At the r2SCAN meta-GGA level, MnTlAs [P4/nmm] shows a max. atomic moment of 3.89 μB, a Js of 0.00 T, an absolute value of the spin polarization at EF of 0.00 % and an energy of the lowest non-ferromagnetic order relative to the ferromagnetic state of -362 meV per magnetic atom. According to r2SCAN meta-GGA, orthorhombic Ba3B2 [Cmcm] (remark: the magnetic order is undecided) has a max. atomic moment of 0.01 μB, a Js of 0.01 T and an absolute value of the spin polarization at EF of 33 %. According to r2SCAN+U, triclinic Hf2MoO6 [P-1] (remark: the magnetic order is undecided) has a max. atomic moment of 1.15 μB, a Js of 0.23 T and an energy of the lowest non-ferromagnetic order relative to the ferromagnetic state of 0.0 meV per magnetic atom. According to r2SCAN+rVV10, Bi2ZnFeTe5 [P2/c] has a max. atomic moment of 3.28 μB, a Js of 0.00 T and an energy of the lowest non-ferromagnetic order relative to the ferromagnetic state of -161 meV per magnetic atom. At the r2SCAN meta-GGA level, triclinic Be2Ni5Mn4Al2Ge5O24 [P1] (remark: the magnetic order is undecided) shows a max. atomic moment of 3.92 μB, a Js of 0.00 T and an energy of the lowest non-ferromagnetic order relative to the ferromagnetic state of -47 meV per magnetic atom. According to r2SCAN meta-GGA, cubic Sr8CuCoFe6O24 [Pm-3m] has a max. atomic moment of 2.88 μB, a Js of 0.62 T, an absolute value of the spin polarization at EF of 34 % and an energy of the lowest non-ferromagnetic order relative to the ferromagnetic state of 6 meV per magnetic atom. According to r2SCAN+U, orthorhombic Sr2BiFeO6 [Cmc21] has a max. atomic moment of 2.31 μB, a Js of 0.21 T and an energy of the lowest non-ferromagnetic order relative to the ferromagnetic state of 2 meV per magnetic atom. According to r2SCAN meta-GGA, orthorhombic MnFe14Ga [Cmmm] has a max. atomic moment of 3.17 μB, a Js of 2.41 T, an absolute value of the spin polarization at EF of 54 % and an energy of the lowest non-ferromagnetic order relative to the ferromagnetic state of 10 meV per magnetic atom. According to r2SCAN meta-GGA, cubic MnCoRhSi [F-43m] has a max. atomic moment of 3.46 μB, a Js of 1.20 T, an absolute value of the spin polarization at EF of 96 % and an energy of the lowest non-ferromagnetic order relative to the ferromagnetic state of 203 meV per magnetic atom. At the r2SCAN meta-GGA level, monoclinic Au2IrO3 [C2/m] shows a max. atomic moment of 0.44 μB, a Js of 0.00 T, an absolute value of the spin polarization at EF of 0.00 % and an energy of the lowest non-ferromagnetic order relative to the ferromagnetic state of -42 meV per magnetic atom. At the r2SCAN meta-GGA level, rhombohedral GdSc3O6 [R-3m] shows a max. atomic moment of 6.85 μB, a Js of 0.00 T and an energy of the lowest non-ferromagnetic order relative to the ferromagnetic state of -5 meV per magnetic atom. At the r2SCAN meta-GGA level, tetragonal Sc2FeRh5B2 [P4/mbm] shows a max. atomic moment of 3.47 μB, a Js of 0.42 T, an absolute value of the spin polarization at EF of 9 % and an energy of the lowest non-ferromagnetic order relative to the ferromagnetic state of 46 meV per magnetic atom. Experiment gives it a saturation moment per atom of 0.33 μB (ordered Ti3Co5B2 type, maximum measured value). According to r2SCAN meta-GGA, cubic Ti3Zn2N [P4132] has a max. atomic moment of 0.46 μB, a Js of 0.33 T, an absolute value of the spin polarization at EF of 45 % and an energy of the lowest non-ferromagnetic order relative to the ferromagnetic state of 9 meV per magnetic atom. According to r2SCAN+U, tetragonal NiCoO2 [P4/mmm] has a max. atomic moment of 2.58 μB, a Js of 0.00 T and an energy of the lowest non-ferromagnetic order relative to the ferromagnetic state of -88 meV per magnetic atom. At the r2SCAN meta-GGA level, orthorhombic MgNpRuO6 [Pmmm] shows a max. atomic moment of 1.07 μB, a Js of 0.00 T and an energy of the lowest non-ferromagnetic order relative to the ferromagnetic state of -114 meV per magnetic atom. At the r2SCAN meta-GGA level, monoclinic La2NiHfO6 [P21/c] shows a max. atomic moment of 1.66 μB, a Js of 0.00 T and an energy of the lowest non-ferromagnetic order relative to the ferromagnetic state of -6 meV per magnetic atom.